Simulation summary

Compound & Symmetry & Case & Method & Result \\
\hline
GdHf$_2$N$_2$O$_4$Rb$_3$ & C2/m & - & r²SCAN & shear modulus 59 GPa; Young's modulus 147 GPa \\
Mo$_2$V$_3$W$_6$ & C2/m & - & r²SCAN & product of λ and the phonons' mean square energy in r2SCAN 127 meV²; logarithmic mean energy of the phonons that couple in r2SCAN 22.3 meV \\
Ir$_2$Si$_2$U & I4/mmm & Hf dopant on a U site ($\mathrm{Hf_{U}}$), 1 of 6 replaced & HSE06 & density of states within about 0.4 eV of the Fermi level 0.268 states/eV per atom; spin polarisation near the Fermi level -3.75 %; net spin moment of the cell 2.427 μB; largest spin moment on one atom 2.327 μB \\
CuO$_3$Sr$_2$ & Immm & - & BLYP & density of states within about 0.4 eV of the Fermi level 0.128 states/eV per atom \\
BrO$_4$Rb & Pnma & - & r²SCAN & elastic constant (C11) 25.7 GPa; elastic constant (C12) 18.6 GPa; elastic constant (C13) 8.6 GPa; elastic constant (C22) 25.7 GPa; elastic constant (C23) 7.9 GPa; elastic constant (C33) 34.2 GPa \\
ZrPd & P4/nmm & - & r²SCAN & density 8.775 g/cm³; mean distance to the nearest neighbour 2.773 Å; lattice constant a 3.445 Å; lattice constant c 6.305 Å; mean distance from the Zr site to its 14 nearest neighbours 3.133 Å \\
HfO$_2$ & P2$_1$/c & $\mathrm{Ru_{i}}$ migration, monoclinic, 1+ charge state, unpaired electrons: 1 & r²SCAN & migration barrier (within the (1 0 0) plane) 3.21 eV; upper bound on the migration barrier (in all three dimensions) 3.69 eV \\
LaO$_2$ & Amm2 & - & r²SCAN & density 6.126 g/cm³; mean distance to the nearest neighbour 2.084 Å; lattice constant a 4.300 Å; lattice constant b 3.744 Å; lattice constant c 11.51 Å; shortest distance from La to another atom 2.370 Å \\
HfLi$_4$S$_4$ & I$\bar{4}$2m & - & HSE12s & theoretical smallest direct gap 4.615 eV; hole mass (harmonic mean over directions) 1.534 m_e; shear modulus (Hill average) 15.22 GPa; Young's modulus (Hill average) 38.25 GPa; elastic constant C11 60.96 GPa; elastic constant C12 12.06 GPa \\
AlGeY & Cmcm & - & r²SCAN & plasma energy 4.2 eV; root mean square Fermi speed 0.70 ×10⁶ m/s; coupling weighted logarithmic mean phonon energy 20 meV; coupling weighted root mean square phonon energy 22 meV; lambda times mean square phonon energy 140 meV²; phonon energy below which half of lambda lies 20 meV \\
Ba2P2Se6 & P21/c & Sb on Se's site, site 4e at 0.33 0.52 0.26 & r2SCAN+rVV10 with HSE06 band edges & unpaired electrons (charge +3) 0.00; unpaired electrons (charge +2) 1; unpaired electrons (charge 0) 1; unpaired electrons (charge -1) 0.00 \\
BaCeClO$_2$ & P4mm & - & HSE06 & sizes of the largest moments within atomic spheres (Ce) 0.93 μB \\